Calculated properties

Task: estimate the r²SCAN+U result for HgCrMoF6 (mercury chromium molybdenum fluoride) (P-31c).
Answer: energy above hull 147 meV/atom, density 3.91 g/cm³ and formation energy with spin-orbit coupling -2.443 eV/atom

Task: estimate the r²SCAN result for LiPm2OsO6 (lithium promethium osmium oxide) (P2_1/c) (remark: 4f levels left out).
Answer: energy above hull 0.0 meV/atom, density 8.08 g/cm³, net moment without 4f moments 0.00 μB per formula unit and formation energy with spin-orbit coupling -2.680 eV/atom

Q: What does r²SCAN+rVV10 give for As1 Ce1 P1 Sr1 (R3m)?
A: The energy above hull is 7 meV/atom, the cohesive energy is 4.73 eV/atom and the density is 5.06 g/cm³.

Q: What does r²SCAN+U give for Sr7Mn4O15 (strontium manganese oxide) (P2_1/c)?
A: The energy above hull is 0.0 meV/atom and the density is 5.23 g/cm³.

Q: What does r²SCAN give for Sr2GdOsO6 (strontium gadolinium osmium oxide) (P2_1/c)?
A: The energy above hull is 0.0 meV/atom, the cohesive energy is 5.98 eV/atom, the density is 7.30 g/cm³ and the formation energy with spin-orbit coupling is -2.705 eV/atom.

Q: What does r²SCAN+rVV10 give for S1 Se1 Sn1 (P6_3mc)?
A: The energy above hull is 13 meV/atom, the cohesive energy is 3.55 eV/atom, the density is 5.17 g/cm³ and the formation energy with spin-orbit coupling is -0.464 eV/atom.

Task: estimate the r²SCAN+rVV10 result for Cl2 I2 O1 Rb6 (C2/m).
Answer: energy above hull 56 meV/atom, cohesive energy 2.94 eV/atom, density 3.14 g/cm³ and formation energy with spin-orbit coupling -1.721 eV/atom

Task: estimate the r²SCAN+rVV10 result for C2H6CdCl2N10 (P2_1/c).
Answer: energy above hull 198 meV/atom, cohesive energy 4.08 eV/atom and density 2.47 g/cm³

Q: What does r²SCAN+rVV10 give for K2NaHgCl5 (potassium sodium mercury chloride) (Cmc2_1)?
A: The energy above hull is 43 meV/atom, the cohesive energy is 2.90 eV/atom, the density is 3.30 g/cm³ and the formation energy with spin-orbit coupling is -1.750 eV/atom.

Q: What does r²SCAN+rVV10 give for C7H7NO5 (P2_1/c)?
A: The energy above hull is 228 meV/atom, the cohesive energy is 4.99 eV/atom and the density is 1.69 g/cm³.

Task: estimate the r²SCAN+rVV10 result for RbGdCdS3 (Cmcm).
Answer: energy above hull 40 meV/atom, cohesive energy 4.26 eV/atom and density 4.62 g/cm³

Q: What does r²SCAN give for K3YF6 (P21/c)?
A: The energy above hull is 22 meV/atom, the cohesive energy is 4.77 eV/atom and the density is 2.88 g/cm³.

Q: What does r²SCAN+U give for Ca2 Cl1 Cr1 O4 (Pbcm)?
A: The energy above hull is 0.0 meV/atom and the density is 3.17 g/cm³.

Task: estimate the r²SCAN+U result for Na2FeTcF8 (sodium iron technetium fluoride) (Cmmm).
Answer: energy above hull 38 meV/atom and density 3.58 g/cm³

Task: estimate the r²SCAN+rVV10 result for Cs2KSmCl6 (cesium potassium samarium chloride) (Fm-3m) (remark: 4f levels left out).
Answer: energy above hull 24 meV/atom and density 3.17 g/cm³

Task: estimate the r²SCAN+rVV10 result for C18H8F16I2N4 (P-1).
Answer: energy above hull 315 meV/atom, cohesive energy 4.72 eV/atom, density 2.47 g/cm³ and formation energy with spin-orbit coupling -0.683 eV/atom

Q: What does r²SCAN+rVV10 give for CsTlBeBr4 (cesium thallium beryllium bromide) (P2_1/m)?
A: The energy above hull is 0.0 meV/atom, the cohesive energy is 3.27 eV/atom, the density is 4.95 g/cm³ and the formation energy with spin-orbit coupling is -1.389 eV/atom.

Q: What does r²SCAN give for spinel Cu2GeO4?
A: The energy above hull is 42 meV/atom, the cohesive energy is 4.47 eV/atom and the density is 5.79 g/cm³.

Q: What does r²SCAN+rVV10 give for ordered Ba0.25Ca0.75S (P4/mmm)?
A: The energy above hull is 92 meV/atom, the cohesive energy is 5.03 eV/atom and the density is 3.12 g/cm³.

Q: What does r²SCAN+rVV10 give for KTl2I3 (potassium thallium iodide) (Immm)?
A: The energy above hull is 15 meV/atom, the cohesive energy is 2.70 eV/atom, the density is 5.41 g/cm³ and the formation energy with spin-orbit coupling is -0.970 eV/atom.

Q: What does r²SCAN+rVV10 give for NaReH2Cl8 (P-1)?
A: The energy above hull is 10 meV/atom, the cohesive energy is 3.02 eV/atom, the density is 3.04 g/cm³ and the formation energy with spin-orbit coupling is -0.996 eV/atom.

Task: estimate the r²SCAN+rVV10 result for SrIn2As2 (strontium indium arsenide) (P6_3/mmc).
Answer: energy above hull 0.0 meV/atom, cohesive energy 3.47 eV/atom and density 5.52 g/cm³

Q: What does r²SCAN+rVV10 give for Br6 I1 U1 (C2/m)?
A: The energy above hull is 35 meV/atom, the cohesive energy is 3.08 eV/atom, the density is 4.46 g/cm³ and the formation energy with spin-orbit coupling is -1.051 eV/atom.

Task: estimate the r²SCAN result for BiZnO3 (bismuth zinc oxide) (R3).
Answer: energy above hull 116 meV/atom, cohesive energy 3.65 eV/atom, density 8.44 g/cm³ and formation energy with spin-orbit coupling -1.104 eV/atom

Task: estimate the r²SCAN+rVV10 result for Ga1 H1 I4 (P-1).
Answer: energy above hull 13 meV/atom, cohesive energy 2.21 eV/atom, density 4.53 g/cm³ and formation energy with spin-orbit coupling -0.338 eV/atom

Q: What does r²SCAN+rVV10 give for Br2 Ca1 Cl1 Na1 (Cmcm)?
A: The energy above hull is 20 meV/atom, the cohesive energy is 3.76 eV/atom and the density is 3.17 g/cm³.

Q: What does r²SCAN give for Cu2O3 (copper(III) oxide) (Fdd2)?
A: The energy above hull is 73 meV/atom, the cohesive energy is 3.81 eV/atom and the density is 5.93 g/cm³.

Q: What does r²SCAN give for Sm2US5 (Pnma) (remark: 4f levels left out)?
A: The energy above hull is 0.0 meV/atom, the density is 6.50 g/cm³ and the net moment without 4f moments is 2 μB per formula unit.

Task: estimate the r²SCAN+rVV10 result for KBiCu2Cl6 (potassium bismuth copper chloride) (R-3).
Answer: energy above hull 62 meV/atom, cohesive energy 3.13 eV/atom, density 3.56 g/cm³ and formation energy with spin-orbit coupling -1.133 eV/atom

Q: What does r²SCAN+rVV10 give for K4Y3USe8 (potassium yttrium uranium selenide) (R-3m)?
A: The energy above hull is 6 meV/atom, the cohesive energy is 4.72 eV/atom, the density is 4.63 g/cm³ and the formation energy with spin-orbit coupling is -1.938 eV/atom.

Task: estimate the r²SCAN+rVV10 result for RbSm2CuSe4 (rubidium samarium copper selenide) (Cmcm) (remark: 4f levels left out).
Answer: energy above hull 0.0 meV/atom and density 5.90 g/cm³

Task: estimate the r²SCAN+U result for Rb2CeInBr6 (rubidium cerium indium bromide) (P2_1/c).
Answer: energy above hull 31 meV/atom and density 3.80 g/cm³